Simulation summary

r2SCAN+SOC run on orthorhombic AgBaLaS2Te [Cmcm], electron carriers finished: thermoelectric power (TEP) at 600 K with doping of 1e+18 per cubic centimetre = -596 μV/K, thermoelectric power (TEP) at 600 K with doping of 1e+19 per cubic centimetre = -398 μV/K, thermoelectric power (TEP) at 600 K with doping of 1e+20 per cubic centimetre = -206 μV/K, thermoelectric power (TEP) at 600 K with doping of 1e+21 per cubic centimetre = -56 μV/K
EAM (force field) run on tetragonal AgTi2 [I4/mmm], +2% [100] uniaxial strain finished: softest optical mode frequency at q = 0 (negative if unstable) = 114.2 cm^-1
r2SCAN meta-GGA run on orthorhombic Ca2N4SrW [Pbca] finished: EFG Vzz (Sr) = -5.77 ×10²¹ V/m², (Vxx − Vyy)/Vzz at the Sr site = 0.63, magnitude of CQ(Sr) = 42.5 MHz, highest-frequency Sr NQR line = 6.85 MHz, EFG Vzz (W) = -5.11 ×10²¹ V/m², (Vxx − Vyy)/Vzz at the W site = 0.99
SG4 run on trigonal Ca2MgO3 [P-3m1] finished: softest optical mode frequency at q = 0 (negative if unstable) = 162.8 cm^-1, average electronic part of the relative permittivity = 3.770, direction-averaged n(0) = 1.942, double refraction (ne − no) = -0.003
r2SCAN+rVV10 run on Fm-3m RbI(110) on Immm Sr2PdO3(001) finished: ideal work of separation (W_sep) = 0.295 J/m², minimum interfacial distance = 2.83 Å, interface dipole (ID) = 0.303 eV
r2SCAN meta-GGA run on trigonal AsO6SrTa [P312], evaluated at temperature T = 600 K finished: frequency at 50% cumulative lattice thermal conductivity for 100 nm grains = 67 cm^-1, frequency at 90% cumulative lattice thermal conductivity for 100 nm grains = 176 cm^-1
r2SCAN meta-GGA run on cubic CaGd2O4 [Fd-3m] finished: shear modulus G = 46 GPa, Young's modulus = 122 GPa
r2SCAN+rVV10 and r2SCAN run on MgGaAlTe3Se [P1] finished: Froehlich coupling parameter of the electron polaron = 0.542, electron polaron stabilization energy = 17 meV, effective mass of the electron polaron = 0.42 m_0, mean longitudinal optical phonon energy = 31 meV